When CuMnInSe3 (space group P-4) is calculated with an independent-particle absorption spectrum (r2SCAN+rVV10, shifted to HSE06's gap), the maximum theoretical power conversion efficiency (PCE) of a solar absorber layer 30 nm thick is 10.55 %, the calculated absorption onset relative to the band gap is 0.07 eV, the optical anisotropy Δn (589 nm) is 0.136 and the refractive index at 589 nm is 3.04.